First-principles data

Within r²SCAN+rVV10, the 119Sn Mössbauer effect in ScSnSe₃ in Cmc2₁ is found to have a Sn IS vs. CaSnO₃ or SnO₂ of 2.51 mm/s, a Sn Mössbauer ΔEQ of -0.28 mm/s, a tin electric field gradient (Vzz) of 2.99 ×10²¹ V/m² and an asymmetry parameter η of the Sn EFG tensor of 0.95.
In experiments on CsMnI3 (P63/mmc), the Curie-Weiss temperature is -165 K (Curie-Weiss fit above 190 K, magnetic susceptibility). Within r²SCAN+U+rVV10, CsMnI3 in P63/mmc is found to have a Curie–Weiss temperature of -97 K.
CrPd₄ in I4/m was studied in MACE-MPA-0 (machine-learned potential) (remark: not the ground state), where its bulk elastic modulus equals 150 GPa.
Within r²SCAN+rVV10, Sb₂SeS₂ in Pnma is found to have a closest Sb–S contact distance of 2.47 angstrom and a closest Sb–Se contact distance of 2.58 angstrom.
YHfRh₂ in P4/mmm was studied in r²SCAN, where its rhodium electric field gradient (Vzz) equals 2.88 ×10²¹ V/m² and its asymmetry parameter η of the Rh EFG tensor equals 0.01.
Within r²SCAN+rVV10, PbBi₂Se₂S₂ in R3̄m is found to have a volume of 28 Å³/atom.
Within r²SCAN, LaPdPt in Imma is found to have a theoretical energy gap including spin-orbit interaction of 0.00 eV.
As measured, Sb2Te3 (phase not stated) has a band gap of 0.3 eV (approximate value, p-type). Sb₂Te₃ in R3̄c was studied in WC, where its theoretical band gap Eg equals 0.0 eV.
Within r²SCAN+rVV10 with HSE06 band edges, a P6₃/mmc AuSn (101̄0)/P2₁/c lanthanum oxyorthosilicate (010) stack (remark: this method failed a lab check: a barrier's change between two metals on one substrate) is found to have an electron injection barrier of 2.48 eV and a hole injection barrier of 3.77 eV.
CsKCa₂Sb₂ in P4mm was studied in r²SCAN+rVV10, where its volume equals 41 Å³/atom.
Within r²SCAN, ordered Mg₀.₅Zn₀.₅O in P3m1 is found to have a max. longitudinal piezo coefficient e of 2.16 C/m², a longitudinal piezoelectric d constant maximised over direction of 37.2 pC/N, a max. piezo charge constant d (shear mode) of 70.8 pC/N, a magnitude of the hydrostatic piezoelectric coefficient dh of 5.8 pC/N, a maximum longitudinal piezoelectric voltage coefficient g33* of 187 mV m/N and a largest electromechanical coupling k_t² of 21.8 %.
Ca₂Mg₂Cu₃ in C2/m was studied in r²SCAN, where its color coordinate L* equals 88, its CIELAB a* (+ red, − green) equals -1, its yellowness (b*) equals 12 and its CIELAB chroma equals 12.
Sr_Ca (site 1 of 3) in CaSiO₃-walstromite (1 in 6) was studied in HSE, where its theoretical largest spacing between adjacent energy levels near the Fermi level equals 6.411 eV and its theoretical occupied-unoccupied gap equals 6.411 eV.
Within r²SCAN, amorphous Fe68B27Ga5 (remark: a learned potential made the glass) is found to have a mass per unit volume of 7.23 g/cm³.
Within r²SCAN, V₄Fe₅Zn in P4/mmm is found to have a V 3d contribution to N(EF) in states per eV per V atom of 0.62, a Fe 3d contribution to N(EF) in states per eV per Fe atom of 0.98 and a Zn 3d contribution to N(EF) in states per eV per Zn atom of 0.023.
Within r²SCAN, GaSnO₃ in P3̄1m is found to have a theoretical minimum direct energy gap of 2.08 eV.
BaV₂Cl₆ in P3̄1m was studied in r²SCAN+U+rVV10, where its formation energy from the elements equals -2.0 eV/atom.
In₂Al₄P₅Sb in P3m1 was studied in PET-MAD-S 1.6 (machine-learned potential), where its bulk elastic modulus equals 69 GPa.
Within r²SCAN, LaZrTa₃O₁₁ in C2 is found to have a me* of 6.60 m_e.
MgZr₂Co₃ in P4/mmm was studied in r²SCAN, where its Zr 4d contribution to N(EF) in states per eV per Zr atom equals 0.43 and its Co 3d contribution to N(EF) in states per eV per Co atom equals 0.23.
a film of Pmmn Cu₃Al (001) on R3̄m sodium yttrium sulfide (0001) was studied in r²SCAN+rVV10 (remark: this method failed a lab check: work of separation), where its ideal work of separation (W_sep) equals 0.401 J/m².
Rh₃Zn₂Al(010) in Cmmm (6.3 Å film) was studied in HSE (remark: doubtful: it includes the strain energy of another functional's geometry), where its surface energy σ equals 2.1 J/m².
Mg₃RhBi in Pm was studied in r²SCAN, where its color coordinate L* equals 79, its CIELAB a* (+ red, − green) equals 1, its yellowness (b*) equals 2 and its CIELAB chroma equals 2.
Within r²SCANh, CdP₂ in Pna2₁ is found to have a formation energy from the elements of -0.2 eV/atom.